NiPd11Tl4H3 (P4/mmm) | DFT (r2SCAN) | magnetic moment 0.00 μB/formula unit
Cl3 Cs1 Ni1 (#194) | TPSS (remark: other calculations of this phase find no net moment) | magnetic moment 2.0 μB/formula unit